When Mg at the Ga position (Mg(Ga)) in orthorhombic GaLaOS₂ [Pbcm] (at the defect's most favorable μ limit) is calculated with r²SCAN with HSE06 band edges (remark: further charges may be stable), the formation energy with Fermi level in mid gap is 0.08 eV. We ran r²SCAN with HSE06 band edges on a crystalline HfWN₂ gate on a-Al₂O₃, with 4.5 interfacial O atoms per nm² (remark: a learned potential made the glass; doubtful) and found that its hole barrier is 3.599 eV. We ran r2SCAN on cubic Mo₄InSe₈ [F-43m] and found that its electron density of states mass is 9.0 m_e, its effective density of conduction states at 300 K is 6.7e+20 per cm³, its distance to the next conduction band of its spin is 0.70 eV, its distance to the conduction bottom of the other spin is 0.62 eV, its hole mass is 7.8 m_e and its hole density of states mass is 7.8 m_e. When the (010) surface plane of monoclinic GaInSe₃ [Cc] (11.9-Å-thick slab) is calculated with HSE06, the surface electron affinity is 4.32 eV. When Sn4SSe2Te [R3m] is calculated with r2SCAN, the volume is 28.3 Å³ per atom. We ran r2SCAN on cubic AlPtGe [F-43m] and found that its mean Bader basin volume (Pt) is 28.6 Å³, its mean Bader basin volume (Al) is 6.5 Å³ and its mean Bader basin volume (Ge) is 16.9 Å³. When the WSSe/ZrS₂ vdW heterojunction is calculated with r²SCAN+rVV10, the binding energy is 15.9 meV/Å², the spacing is 3.42 Å and the interface dipole is -0.122 eV. When tetragonal AlCuNi₂ [P4/mmm] is calculated with r2SCAN, the colour CIELAB (L*) is 81, the colour CIELAB (a*) is 2, the colour CIELAB (b*) is 4 and the colour CIELAB (C*) is 5. We ran HSE06 on trigonal Nb₂Ta₂CN [P-3m1] and found that its formation energy is -0.86 eV per atom. When monoclinic Ti₅Mg₄N₉ [C2/m] is calculated with r2SCAN, the resistivity times mean free path is 31.3 10⁻¹⁶ Ω m², the resistivity times mean free path, along the best axis is 20.1 10⁻¹⁶ Ω m², the resistivity times mean free path, along the worst axis is 47.8 10⁻¹⁶ Ω m² and the spin polarisation of the current, negative for the minority spin is 0.00 %. When Ag3ZnF8 [Cm] is calculated with r2SCAN, the volume is 16.4 Å³ per atom. We ran PBEsol + SOC on Ta5Se2 [I4/mmm] and found that its superconducting temperature at other mu star (0.10) is 1.9 K and its superconducting temperature at other mu star (0.16) is 0.62 K. We ran PBEsol on Pt7Pd [Fm-3m] (at 3 GPa) and found that its calculated band gap is 0.00 eV. We ran r2SCAN on tetragonal Al₂InHf₉ [P4/mmm] and found that its field gradient Vzz (In) is 1.66 ×10²¹ V/m², its field gradient's asymmetry (In) is 0.00, its quadrupole coupling size (In) is 31.0 MHz, its highest NQR line (In) is 5.17 MHz, its field gradient Vzz (Al) is -0.15 ×10²¹ V/m² and its field gradient's asymmetry (Al) is 0.00. We ran r²SCAN + SOC on tetragonal Ir₅Mg₂B₂As [P4/mbm] (remark: The undoped crystal's own electrons and holes change the coefficient by 10 μV/K or more up to 10²¹ per cm³ at 300 K, up to 10²¹ at 600 K and up to 10²¹ at 900 K, and the second set's often at heavier doping and lower temperature too. Those values, of which some even have their sign reversed, hang on the overlap, and on giving electrons and holes the same relaxation time. r2SCAN can close a real gap) and found that its undoped Seebeck coefficient (300 K) is -3 μV/K, its undoped Seebeck coefficient (600 K) is -5 μV/K and its undoped Seebeck coefficient (900 K) is -6 μV/K. When the cubic C(111)/trigonal SiO₂(01-11) interface, lattice match 4 is calculated with r²SCAN+rVV10, the shortest distance across is 1.38 Å. We ran r2SCAN on K2UTiN4 [P2/m] and found that its electrons per atom (filled shells, Ti 3d) is 2.2, its band centre from the valence band top (filled shells, Ti 3d) is -2.81 eV, its electrons per atom (filled shells, N 2p) is 4.0 and its band centre from the valence band top (filled shells, N 2p) is -2.48 eV. We ran r2SCAN on orthorhombic La₆GeN₄ [Cmcm] and found that its field gradient Vzz (Ge) is 4.86 ×10²¹ V/m², its field gradient's asymmetry (Ge) is 0.55, its quadrupole coupling size (Ge) is 23.0 MHz and its highest NQR line (Ge) is 3.74 MHz. When the (111) surface plane of cubic ReYbBa₂O₆ [Fm-3m] (outermost layer a half-occupied layer of Yb, subsurface BaO₃) is calculated with r2SCAN, the tensile surface stress averaged over directions is 0.8 N/m. When orthorhombic Co₂LuLaSi₂ [Imma] (+1.2% uniaxial deformation along [100]) is calculated with TM, the density of states within about 0.4 eV of the Fermi level is 0.584 states/eV per atom. We ran r²SCAN+U on monoclinic Mo₂FeAgO₈ [C2/c] and found that its volume is 14.8 Å³ per atom. We ran r2SCAN on a neutral Si vacancy in Co3NiSiGe [Pmn21] (24-atom cell, from the pure elements) and found that its formation energy is 2.54 eV. When C14H24FeKN8 [I4/m] is calculated with HSE06, the calculated least direct gap is 3.13 eV. We ran r2SCAN on tetragonal CuPt₅Mg₄ [P4/mmm] and found that its unscreened plasma energy of free electrons is 6.71 eV, its least unscreened plasma energy over polarisations is 6.54 eV, its lowest plasmon is 15.52 eV, its plasmonic quality −ε1/ε2 at 633 nm is 0.39, its sunlight absorbed by an opaque piece is 33 % and its daylight through a 10 nm film is 25 %.